Calculations on K2EuIO6 (space group Fm-3m) with r²SCAN yield a unit-cell volume (40 atoms) of 577.2 Å³.
Calculations on Cd₃STe₂ (space group Cm, no. 8) with PET-OMAD-S (machine-learned potential) yield a unit cell volume (Z = 4) of 739.2 Å³.
Calculations on Pt₃Al₅ (space group C2/m, no. 12) with PET-OMat-S (machine-learned potential) yield a unit cell volume (Z = 2) of 246.2 Å³.
Calculations on Sn₂GeSi₅ (space group Imm2, no. 44) with GGA-PBEsol yield a unit-cell volume of 758.6 Å³ and a number of formula units Z of 4.
With r²SCAN, we obtain for B2 RuAl a cell volume V (2 atoms) of 26.51 Å³ and a volume per atom of 13.26 Å³.
Calculations on TiCo₆Ge₃Si₃ (space group P-6m2, no. 187) with r²SCAN yield a volume of the conventional unit cell of 156.0 Å³ and a number of atoms in the cell of 13.
Calculations on HfGe3O8 (space group Amm2) with MACE-MPA-0 (machine-learned potential) yield a volume of the conventional unit cell (24 atoms) of 265.1 Å³.
Calculations on LiBaNi2Al4O11 (space group R-3m) with r²SCAN yield a unit cell volume (hexagonal axes, Z = 6) of 1117 Å³.
With r²SCAN, we obtain for L12 ZrPt3 (space group Pm-3m) a cell volume V of 65.04 Å³ and a number of formula units Z of 1.
With GGA-PBE, we obtain for Ga₄P₃N (space group P-43m, no. 215) a cell volume V of 146.4 Å³ and a number of atoms in the cell of 8.
With rev-vdW-DF2, we obtain for Hf₂Zr₂S₃Se₅ (space group P3m1, no. 156) a cell volume of 286.8 Å³ and a number of formula units Z of 1.
Calculations on Mo₆GeSi₂ (space group P-62m, no. 189) with HSE yield a cell volume of 131.4 Å³ and a number of atoms in the cell of 9.